First-principles data

Q: What does r²SCAN give for Ca2SiSe4 (Pnma)?
A: The density is 3.54 g/cm³, the energy above competing phases is 1 meV/atom and the cohesive energy is 4.26 eV/atom.

Task: estimate the r2SCAN+rVV10 result for cubic Zn<sub>3</sub>As<sub>2</sub>O<sub>3</sub>Cl<sub>6</sub> (I-43m).
Answer: density 3.07 g/cm³, energy above competing phases 55 meV/atom and cohesive energy 3.30 eV/atom

Q: What does r2SCAN+U give for rhombohedral VReF<sub>6</sub> (R3)?
A: The density is 5.45 g/cm³ and the energy above competing phases is 110 meV/atom.

Q: What does r²SCAN give for rhombohedral CeZnAsN (R-3m)?
A: The density is 6.72 g/cm³, the energy above competing phases is -120 meV/atom and the cohesive energy is 4.42 eV/atom.

Q: What does r²SCAN give for rhombohedral Ni<sub>2</sub>MnReO<sub>6</sub> (R3)?
A: The density is 7.54 g/cm³, the energy above competing phases is 62 meV/atom and the cohesive energy is 5.25 eV/atom.

Task: estimate the r²SCAN result for trigonal Mg<sub>5</sub>CdPb<sub>3</sub> (P3m1).
Answer: density 5.87 g/cm³, energy above competing phases 27 meV/atom, cohesive energy 2.13 eV/atom and states at Fermi level 0.08 per eV per atom

Task: estimate the GGA-PBE result for monoclinic K<sub>4</sub>TlI<sub>5</sub> (C2/m).
Answer: density 3.58 g/cm³, energy above competing phases 0 meV/atom and cohesive energy 2.54 eV/atom

Task: estimate the GGA-PBE result for tetragonal BaIr (P4/nmm).
Answer: density 8.71 g/cm³, cohesive energy 4.43 eV/atom and states at Fermi level 1.44 per eV per atom

Q: What does r2SCAN+U+rVV10 give for CdMnWBr7 (C2221)?
A: The density is 5.16 g/cm³ and the energy above competing phases is 57 meV/atom.

Task: estimate the r²SCAN result for monoclinic CuNiO<sub>2</sub> (C2/m).
Answer: density 6.72 g/cm³ and cohesive energy 4.51 eV/atom

Task: estimate the r²SCAN result for Sr2CrRuO6 (C2/m).
Answer: density 6.02 g/cm³, energy above competing phases -50 meV/atom and cohesive energy 5.47 eV/atom

Task: estimate the r2SCAN+rVV10 result for tetragonal RbInSe<sub>2</sub> (P4<sub>1</sub>2<sub>1</sub>2).
Answer: density 4.45 g/cm³ and cohesive energy 3.26 eV/atom

Q: What does r²SCAN give for Ca2PdIn (Fm-3m)?
A: The density is 5.03 g/cm³, the energy above competing phases is 141 meV/atom, the cohesive energy is 3.19 eV/atom and the states at Fermi level is 0.57 per eV per atom.

Experimentally, BaTe (Fm-3m) has a density of 5.13 g/cm³ (298 K) and a = 7 Å (cF8).
Q: What does GGA-PBEsol give for NaCl-type BaTe?
A: The density is 5.257 g/cm³, the mean distance to the nearest neighbour is 3.472 Å, the lattice constant a is 6.943 Å and the mean distance from the Te site to its 6 nearest neighbours is 3.472 Å.

Q: What does r²SCAN give for tetragonal Fe<sub>2</sub>GeS<sub>4</sub> (I-42m)?
A: The density is 3.56 g/cm³ and the cohesive energy is 4.05 eV/atom.

Q: What does r²SCAN give for hexagonal TlMnSe<sub>2</sub> (P6<sub>3</sub>/mmc)?
A: The density is 7.26 g/cm³, the cohesive energy is 3.26 eV/atom and the states at Fermi level is 0.35 per eV per atom.

Measurements on Hg3S2F2 (I213) find a density of 8.64 g/cm³ (powder, pycnometry).
Task: estimate the r²SCAN result for cubic Hg<sub>3</sub>S<sub>2</sub>F<sub>2</sub> (I2<sub>1</sub>3).
Answer: density 8.53 g/cm³, energy above competing phases -52 meV/atom and cohesive energy 2.19 eV/atom

Task: estimate the r²SCAN result for cubic La<sub>3</sub>Rh<sub>3</sub>As<sub>4</sub> (I-43d).
Answer: density 7.84 g/cm³, energy above competing phases 258 meV/atom, cohesive energy 4.99 eV/atom and states at Fermi level 0.64 per eV per atom

Task: estimate the GGA-PBEsol result for Ta2WCN2 (P3m1, No. 156).
Answer: density 15.36 g/cm³, mean distance to the nearest neighbour 2.190 Å, lattice constant a 2.917 Å, lattice constant c 8.589 Å and mean distance from the Ta site to its 6 nearest neighbours 2.229 Å

Task: estimate the GGA-PBE result for Cs6Pd2Pt (P-3m1).
Answer: density 4.46 g/cm³ and cohesive energy 1.89 eV/atom

Task: estimate the r²SCAN result for monoclinic MnSnF<sub>4</sub> (Cc).
Answer: density 4.85 g/cm³, energy above competing phases 86 meV/atom and cohesive energy 4.23 eV/atom

Task: estimate the GGA-PBEsol result for Ba3PbSe4 (Pm-3m).
Answer: density 5.786 g/cm³, mean distance to the nearest neighbour 3.225 Å, lattice constant a 6.450 Å, mean distance from Ba to its 6 nearest neighbours 3.225 Å and mean distance from Pb to its 6 nearest neighbours 3.225 Å

Task: estimate the r2SCAN+D4 result for monoclinic SCl<sub>4</sub> (P2/c).
Answer: density 2.11 g/cm³ and energy above competing phases 89 meV/atom

Q: What does r²SCAN give for CsKZrF6 (F-43m)?
A: The density is 3.16 g/cm³, the energy above competing phases is 34 meV/atom and the cohesive energy is 5.05 eV/atom.